DFT results

| formula | symmetry | case | method | result |
|---|---|---|---|---|
| MgCuSn | F-43m | - | DFT-r2SCAN | density 5.83 g/cm³; energy above competing phases -34 meV/atom; cohesive energy 3.13 eV/atom; states at Fermi level 0.34 per eV per atom |
| CsCuSe₄ | P2₁, no. 4 | - | DFT-r2SCAN | density 4.54 g/cm³; cohesive energy 2.96 eV/atom |
| AlCl₂STl | Pnma, no. 62 | - | DFT-r2SCAN | density 4.06 g/cm³; energy above competing phases 48 meV/atom; cohesive energy 3.62 eV/atom |
| MoTa₂Zr | Fm-3m, no. 225 | - | r2SCAN+rVV10 | density 12.67 g/cm³; energy above competing phases 201 meV/atom; cohesive energy 7.08 eV/atom; states at Fermi level 1.32 per eV per atom |
| F₃LiSr | Pm-3m, no. 221 | - | DFT-r2SCAN | density 4.53 g/cm³; energy above competing phases 43 meV/atom; cohesive energy 4.97 eV/atom |
| CMg₃Mn | P3m1, no. 156 | - | DFT-r2SCAN | density 2.86 g/cm³; cohesive energy 3.10 eV/atom; states at Fermi level 0.403 per eV per atom |
| NiMnCr2O6 | R3 | - | r2SCAN+U | density 5.42 g/cm³; energy above competing phases 24 meV/atom |
| Au3TlBi2 | P-6m2 | - | DFT-r2SCAN | density 12.89 g/cm³; energy above competing phases 28 meV/atom; cohesive energy 2.82 eV/atom; states at Fermi level 0.37 per eV per atom |
| BaN₂Zr | R-3m, no. 166 | spin-unpolarized | DFT-r2SCAN | density 6.69 g/cm³; cohesive energy 5.67 eV/atom; states at Fermi level 0.03 per eV per atom |
| Cu2SiSeS2 | Imm2 | - | DFT-r2SCAN | density 4.46 g/cm³; energy above competing phases 3 meV/atom; cohesive energy 3.97 eV/atom |
| CaF₆NaY | P312, no. 149 | - | DFT-r2SCAN | density 3.22 g/cm³; energy above competing phases 111 meV/atom; cohesive energy 5.38 eV/atom |
| NaPtZn₂ | Fm-3m, no. 225 | - | DFT-r2SCAN | density 9.44 g/cm³; cohesive energy 2.74 eV/atom; states at Fermi level 0.32 per eV per atom |
| BBeLiO₃ | P-1, no. 2 | - | DFT-r2SCAN | density 2.46 g/cm³; energy above competing phases 10 meV/atom; cohesive energy 6.04 eV/atom |
| Bi₂UO₆ (bismuth uranate) | P-3m1, no. 164 | - | r2SCAN+D4 | density 10.06 g/cm³; energy above competing phases 14 meV/atom |
| CeO₆Sc₂Sr | Pmc2₁, no. 26 | - | DFT-r2SCAN | density 5.31 g/cm³; energy above competing phases 32 meV/atom; cohesive energy 6.72 eV/atom |
| CsF₆PdRu | Imma, no. 74 | - | DFT-r2SCAN | density 4.90 g/cm³; energy above competing phases 102 meV/atom; cohesive energy 3.85 eV/atom |